DFT results

Task: estimate the GGA-PBEsol result for MnFeCo3Ni3 in Cccm (remark: another spin order may be lower).
Answer: total spin moment per formula unit 10.95 μB

Task: estimate the r²SCAN+rVV10 result for La3NbSb5 in P63/mcm.
Answer: total spin moment per formula unit 0.00 μB

Task: estimate the r²SCAN+rVV10 result for rock-salt PbTe in Fm-3m.
Answer: total spin moment per formula unit 0.00 μB

Task: estimate the r2SCAN meta-GGA result for SrPtIn4 in Cmcm.
Answer: total spin moment per formula unit 0.00 μB